DFT results

formula; space group; theory; average phonon frequency of the Tl atoms [1/cm]; average phonon frequency of the Ge atoms [1/cm]; average phonon frequency of the I atoms [1/cm]
TlGeI₃; Pnma, #62; r2SCAN+rVV10; 33; 99; 69